Simulation summary

We ran r2SCAN on ScZn11Ge [C2/m] and found that its PDOS(E_F) of scandium 3d orbitals per eV per atom of Sc is 0.80, its PDOS(E_F) of zinc 3d orbitals per eV per atom of Zn is 0.007, its PDOS(E_F) of germanium 4s orbitals per eV per atom of Ge is 0.075 and its PDOS(E_F) of germanium 4p orbitals per eV per atom of Ge is 0.22. We ran r2SCAN on Hf3ZnAl2 [P4/mmm, #123] and found that its PDOS(E_F) of hafnium 5d orbitals per eV per atom of Hf is 1.25, its PDOS(E_F) of zinc 3d orbitals per eV per atom of Zn is 0.028 and its PDOS(E_F) of aluminum 3p orbitals per eV per atom of Al is 0.27. When Cr6NiIr5 [Immm, #71] is calculated with r2SCAN, the PDOS(E_F) of chromium 3d orbitals per eV per atom of Cr is 1.12, the PDOS(E_F) of nickel 3d orbitals per eV per atom of Ni is 0.61 and the PDOS(E_F) of iridium 5d orbitals per eV per atom of Ir is 0.83. We ran r2SCAN on Ca3Ru2Ga9 [Immm, #71] and found that its PDOS(E_F) of calcium 3d orbitals per eV per atom of Ca is 0.38, its PDOS(E_F) of ruthenium 4d orbitals per eV per atom of Ru is 1.19, its PDOS(E_F) of gallium 4s orbitals per eV per atom of Ga is 0.039 and its PDOS(E_F) of gallium 4p orbitals per eV per atom of Ga is 0.34. We ran r2SCAN on AgAl [P4/nmm, #129] and found that its PDOS(E_F) of silver 4d orbitals per eV per atom of Ag is 0.057 and its PDOS(E_F) of aluminum 3p orbitals per eV per atom of Al is 0.25. We ran r2SCAN on NbCo6Al5 [Cmmm] and found that its PDOS(E_F) of niobium 4d orbitals per eV per atom of Nb is 0.54, its PDOS(E_F) of cobalt 3d orbitals per eV per atom of Co is 0.38 and its PDOS(E_F) of aluminum 3p orbitals per eV per atom of Al is 0.15. We ran r2SCAN on Pd2PtAg [R-3m, #166] and found that its PDOS(E_F) of palladium 4d orbitals per eV per atom of Pd is 1.09, its PDOS(E_F) of platinum 5d orbitals per eV per atom of Pt is 1.39 and its PDOS(E_F) of silver 4d orbitals per eV per atom of Ag is 0.079. When CeCu5Sn [Pnma, #62] is calculated with r2SCAN, the PDOS(E_F) of cerium 5d orbitals per eV per atom of Ce is 0.52, the PDOS(E_F) of cerium 4f orbitals per eV per atom of Ce is 1.15, the PDOS(E_F) of copper 3d orbitals per eV per atom of Cu is 0.063, the PDOS(E_F) of tin 5s orbitals per eV per atom of Sn is 0.019 and the PDOS(E_F) of tin 5p orbitals per eV per atom of Sn is 0.23. We ran r2SCAN on SrAlIrO6 [P312, #149] and found that its PDOS(E_F) of strontium 4d orbitals per eV per atom of Sr is 0.033, its PDOS(E_F) of aluminum 3p orbitals per eV per atom of Al is 0.020, its PDOS(E_F) of iridium 5d orbitals per eV per atom of Ir is 0.86 and its PDOS(E_F) of oxygen 2p orbitals per eV per atom of O is 0.24. When Co3Al [Fm-3m, #225] is calculated with r2SCAN, the PDOS(E_F) of cobalt 3d orbitals per eV per atom of Co is 0.81 and the PDOS(E_F) of aluminum 3p orbitals per eV per atom of Al is 0.23. We ran r²SCAN+U on Ba2UNbO6 [C2/m, #12] and found that its PDOS(E_F) of barium 5d orbitals per eV per atom of Ba is 0.070, its PDOS(E_F) of uranium 6d orbitals per eV per atom of U is 0.19, its PDOS(E_F) of uranium 5f orbitals per eV per atom of U is 0.55, its PDOS(E_F) of niobium 4d orbitals per eV per atom of Nb is 1.47 and its PDOS(E_F) of oxygen 2p orbitals per eV per atom of O is 0.046. When Mg2Ir2Ga [Immm, #71] is calculated with r2SCAN, the PDOS(E_F) of iridium 5d orbitals per eV per atom of Ir is 0.47, the PDOS(E_F) of gallium 4s orbitals per eV per atom of Ga is 0.052 and the PDOS(E_F) of gallium 4p orbitals per eV per atom of Ga is 0.21. When ScZrCo [Cmc21] is calculated with r2SCAN, the PDOS(E_F) of scandium 3d orbitals per eV per atom of Sc is 0.89, the PDOS(E_F) of zirconium 4d orbitals per eV per atom of Zr is 1.01 and the PDOS(E_F) of cobalt 3d orbitals per eV per atom of Co is 0.43. When Ca2Sc4As3O2 [I4/mmm, #139] is calculated with r2SCAN, the PDOS(E_F) of calcium 3d orbitals per eV per atom of Ca is 0.20, the PDOS(E_F) of scandium 3d orbitals per eV per atom of Sc is 0.84, the PDOS(E_F) of arsenic 4s orbitals per eV per atom of As is 0.003, the PDOS(E_F) of arsenic 4p orbitals per eV per atom of As is 0.048 and the PDOS(E_F) of oxygen 2p orbitals per eV per atom of O is 0.048. We ran r2SCAN on LaY3Co2 [C2/m] and found that its PDOS(E_F) of lanthanum 5d orbitals per eV per atom of La is 0.64, its PDOS(E_F) of lanthanum 4f orbitals per eV per atom of La is 0.067, its PDOS(E_F) of yttrium 4d orbitals per eV per atom of Y is 0.72 and its PDOS(E_F) of cobalt 3d orbitals per eV per atom of Co is 0.48. When V2FeNi [P4/mmm, #123] is calculated with r2SCAN, the PDOS(E_F) of vanadium 3d orbitals per eV per atom of V is 1.26, the PDOS(E_F) of iron 3d orbitals per eV per atom of Fe is 0.50 and the PDOS(E_F) of nickel 3d orbitals per eV per atom of Ni is 0.56. When RuPdIn2 [P4/mmm, #123] is calculated with r2SCAN, the PDOS(E_F) of ruthenium 4d orbitals per eV per atom of Ru is 0.38, the PDOS(E_F) of palladium 4d orbitals per eV per atom of Pd is 0.14, the PDOS(E_F) of indium 5s orbitals per eV per atom of In is 0.020 and the PDOS(E_F) of indium 5p orbitals per eV per atom of In is 0.16. We ran r2SCAN on Sr2CuIn3 [Fmmm, #69] and found that its PDOS(E_F) of strontium 4d orbitals per eV per atom of Sr is 0.46, its PDOS(E_F) of copper 3d orbitals per eV per atom of Cu is 0.13, its PDOS(E_F) of indium 5s orbitals per eV per atom of In is 0.021 and its PDOS(E_F) of indium 5p orbitals per eV per atom of In is 0.59. When La6As2PSe3 [C2/m, #12] is calculated with r²SCAN+rVV10, the PDOS(E_F) of lanthanum 5d orbitals per eV per atom of La is 0.59, the PDOS(E_F) of lanthanum 4f orbitals per eV per atom of La is 0.10, the PDOS(E_F) of arsenic 4s orbitals per eV per atom of As is 0.001, the PDOS(E_F) of arsenic 4p orbitals per eV per atom of As is 0.069, the PDOS(E_F) of phosphorus 3p orbitals per eV per atom of P is 0.054 and the PDOS(E_F) of selenium 4p orbitals per eV per atom of Se is 0.060. When HfTaB4 [Immm, #71] is calculated with r2SCAN, the PDOS(E_F) of hafnium 5d orbitals per eV per atom of Hf is 0.29, the PDOS(E_F) of tantalum 5d orbitals per eV per atom of Ta is 0.62 and the PDOS(E_F) of boron 2p orbitals per eV per atom of B is 0.082. When La8SiBi3Te4 [R-3m, #166] is calculated with r²SCAN+rVV10, the PDOS(E_F) of lanthanum 5d orbitals per eV per atom of La is 0.66, the PDOS(E_F) of lanthanum 4f orbitals per eV per atom of La is 0.11, the PDOS(E_F) of silicon 3p orbitals per eV per atom of Si is 0.11, the PDOS(E_F) of bismuth 6s orbitals per eV per atom of Bi is 0.002, the PDOS(E_F) of bismuth 6p orbitals per eV per atom of Bi is 0.095 and the PDOS(E_F) of tellurium 5s orbitals per eV per atom of Te is 0.003. We ran r2SCAN on Ti4Sb2AsP [P-3m1, #164] and found that its PDOS(E_F) of titanium 3d orbitals per eV per atom of Ti is 0.66, its PDOS(E_F) of antimony 5s orbitals per eV per atom of Sb is 0.006, its PDOS(E_F) of antimony 5p orbitals per eV per atom of Sb is 0.046, its PDOS(E_F) of arsenic 4s orbitals per eV per atom of As is 0.00, its PDOS(E_F) of arsenic 4p orbitals per eV per atom of As is 0.024 and its PDOS(E_F) of phosphorus 3p orbitals per eV per atom of P is 0.023. When ZrNi2Rh [P4/mmm] is calculated with r2SCAN, the PDOS(E_F) of zirconium 4d orbitals per eV per atom of Zr is 0.16, the PDOS(E_F) of nickel 3d orbitals per eV per atom of Ni is 0.84 and the PDOS(E_F) of rhodium 4d orbitals per eV per atom of Rh is 0.51. When ScPd7Te2 [I4/mmm, #139] is calculated with r2SCAN, the PDOS(E_F) of scandium 3d orbitals per eV per atom of Sc is 0.12, the PDOS(E_F) of palladium 4d orbitals per eV per atom of Pd is 0.41, the PDOS(E_F) of tellurium 5s orbitals per eV per atom of Te is 0.030 and the PDOS(E_F) of tellurium 5p orbitals per eV per atom of Te is 0.78. We ran r2SCAN on SrMg3In4 [P4/mmm, #123] and found that its PDOS(E_F) of strontium 4d orbitals per eV per atom of Sr is 0.38, its PDOS(E_F) of indium 5s orbitals per eV per atom of In is 0.083 and its PDOS(E_F) of indium 5p orbitals per eV per atom of In is 0.38. When VCrGaN [P-3m1, #164] is calculated with r2SCAN, the PDOS(E_F) of vanadium 3d orbitals per eV per atom of V is 1.04, the PDOS(E_F) of chromium 3d orbitals per eV per atom of Cr is 0.99, the PDOS(E_F) of gallium 4s orbitals per eV per atom of Ga is 0.028, the PDOS(E_F) of gallium 4p orbitals per eV per atom of Ga is 0.14 and the PDOS(E_F) of nitrogen 2p orbitals per eV per atom of N is 0.096. When Sc3Au4Al2 [C2/m] is calculated with r2SCAN, the PDOS(E_F) of scandium 3d orbitals per eV per atom of Sc is 0.73, the PDOS(E_F) of gold 5d orbitals per eV per atom of Au is 0.072 and the PDOS(E_F) of aluminum 3p orbitals per eV per atom of Al is 0.38. When Ir3Zn5 [I4/mmm, #139] is calculated with r2SCAN, the PDOS(E_F) of iridium 5d orbitals per eV per atom of Ir is 0.34 and the PDOS(E_F) of zinc 3d orbitals per eV per atom of Zn is 0.014. When Chevrel-phase KMo6S8 is calculated with r2SCAN, the PDOS(E_F) of molybdenum 4d orbitals per eV per atom of Mo is 0.87 and the PDOS(E_F) of sulfur 3p orbitals per eV per atom of S is 0.29. When Y3Mg3CuGa2 [P-62m] is calculated with r2SCAN, the PDOS(E_F) of yttrium 4d orbitals per eV per atom of Y is 0.65, the PDOS(E_F) of copper 3d orbitals per eV per atom of Cu is 0.039, the PDOS(E_F) of gallium 4s orbitals per eV per atom of Ga is 0.008 and the PDOS(E_F) of gallium 4p orbitals per eV per atom of Ga is 0.38. When MnRhTiTe4 [P1, #1] is calculated with r2SCAN, the PDOS(E_F) of manganese 3d orbitals per eV per atom of Mn is 0.22, the PDOS(E_F) of rhodium 4d orbitals per eV per atom of Rh is 0.77, the PDOS(E_F) of titanium 3d orbitals per eV per atom of Ti is 0.42, the PDOS(E_F) of tellurium 5s orbitals per eV per atom of Te is 0.024 and the PDOS(E_F) of tellurium 5p orbitals per eV per atom of Te is 0.20. When MgZr5Ir6 [Immm] is calculated with r2SCAN, the PDOS(E_F) of zirconium 4d orbitals per eV per atom of Zr is 0.83 and the PDOS(E_F) of iridium 5d orbitals per eV per atom of Ir is 0.35.